rev-vdW-DF2 gives SrCa$_{4}$CdTe$_{6}$ in C2/m a volume of the unit cell (24 atoms) of 777.5 Å³.

r2SCAN+rVV10 predicts that ScSn$_{2}$Bi$_{3}$ in P3m1 has a volume of the unit cell (78 atoms) of 2521 Å³.

MACE-MPA-0 (machine-learned potential) predicts that ordered Mg$_{0.25}$Cd$_{0.25}$Zn$_{0.5}$S in P3m1 has a volume of the unit cell (8 atoms) of 179.3 Å³.

PET-OMat-S (machine-learned potential) gives TiFe$_{6}$Ge$_{4}$Si$_{2}$ in P6/mmm a volume of the unit cell (Z = 1) of 166.9 Å³.